Q: What does GGA-PBEsol give for a (100) slab of VTiO4 (Pmma, orthorhombic) (7.6 Å slab) (remark: doubtful: the result may have an error that comes from the set-up or the analysis)?
A: The maximum site-projected spin moment is 0.862 Bohr magnetons.

Task: estimate the r2SCAN+U and HSE06 result for Bi4FeAl7O18 (P2).
Answer: elastic constant C44 83.0 GPa, elastic constant C55 99.2 GPa, elastic constant C66 60.9 GPa, elastic constant C15 0.2 GPa, elastic constant C25 4.3 GPa and elastic constant C35 -0.7 GPa

Q: What does optB88-vdW give for Al3Au2IrTi2Hf (Amm2, orthorhombic)?
A: The electronic density of states near the Fermi level (within about 0.2 eV) is 0.668 states/eV per atom.

Task: estimate the r2SCAN+rVV10 result for IrTe2 (C2/m, monoclinic).
Answer: formation enthalpy -0.3 eV per atom

Task: estimate the PBEsol+DMFT result for In4Ni5Mn (P4/mmm, tetragonal).
Answer: largest lasting magnetic moment of any d shell in the paramagnetic regime 3.525 Bohr magnetons and highest instantaneous on-site magnetic moment of the d electrons 3.676 Bohr magnetons

Q: What does r2SCAN meta-GGA give for MoTbO4Cl (C2/m, monoclinic)?
A: The Mo-site Vzz is 7.87 ×10²¹ V/m², the electric field gradient asymmetry η at the molybdenum nucleus is 0.12, the abs(CQ) for Mo is 4.19 MHz, the maximum molybdenum nuclear quadrupole resonance (NQR) frequency is 1.25 MHz, the Cl-site Vzz is 3.81 ×10²¹ V/m² and the electric field gradient asymmetry η at the chlorine nucleus is 0.44.

Task: estimate the r2SCAN+rVV10 result for GeGa2O4 (Ama2, orthorhombic).
Answer: formation enthalpy -1.8 eV per atom

Q: What does r2SCAN+rVV10 give for the Cu(100)/1L-GaSe junction?
A: The unrelaxed work of separation W_sep is 0.693 J m-2, the interface distance d is 2.42 angstrom, the contact work function is 4.63 eV and the ΔE_vac on adding the sheet is -0.573 eV.

Q: What does WC give for Cs3NiO2 (P42/mnm)?
A: The electronic density of states near the Fermi level (within about 0.4 eV) is 0.467 states/eV per atom, the spin polarization near EF is -98.25 % and the maximum site-projected spin moment is 0.777 Bohr magnetons.

Q: What does DD-RSH-CAM give for H_i in La2SiO5 (C2/c, monoclinic)?
A: The transition level (1+/1-) above Ev is 4.83 eV and the transition level (1+/1-) below Ec is 2.46 eV.

Q: What does GGA-PBEsol give for neutral H_i in NbAlO4 (C2/c, monoclinic) (simulation box of 24 atoms) (remark: doubtful: the result may have an error that comes from the set-up or the analysis)?
A: The maximum site-projected spin moment is 0.198 Bohr magnetons.

Task: estimate the r2SCAN+rVV10 with HSE06 band edges result for S on P's site in CdSbP (C2) (in the growth that favours it most).
Answer: formation energy at the VBM for charge state +1 0.68 eV, formation energy at the VBM for charge state 0 1.39 eV and formation energy at the VBM for charge state -1 2.44 eV

Q: What does r2SCAN meta-GGA give for InVTiC (P-3m1, trigonal)?
A: The volume is 14 Å³ per atom.

Q: What does r2SCAN meta-GGA give for La8CuAu2 (C2/m)?
A: The elastic constant C46 is 2.4 GPa.

Task: estimate the r2SCAN+rVV10 result for BiCs3Se3 (P213, cubic).
Answer: Bi–Se nearest-neighbor distance 2.67 angstrom and Cs–Se nearest-neighbor distance 3.53 angstrom

Task: estimate the r2SCAN meta-GGA result for RbIF (I4/mmm, tetragonal).
Answer: volume 31 Å³ per atom